{"compound": "hexagonal cadmium(II) selenide", "system": "Se_Cd, in the growth that favours it most", "method": "r2SCAN+rVV10 with HSE06 band edges", "remark": "further charges may be stable", "midgap formation energy [eV]": 1.47}
{"compound": "Ca4LaTe5", "space_group": "I4/mmm", "method": "r2SCAN+rVV10", "modulus of rigidity [GPa]": 28, "Young's modulus [GPa]": 69}
{"compound": "Pd9CrNb2", "space_group": "#123", "method": "r2SCAN + spin-orbit coupling", "Nb orbital magnetic moment (spin quantization axis along c) [μ_B]": -0.008, "local orbital moment on Nb for spin quantisation along the a axis [μ_B]": -0.009}
{"compound": "Cu31SmCa16O64", "space_group": "#2", "method": "r2SCAN+U", "V/N [Å³ per atom]": 11.1}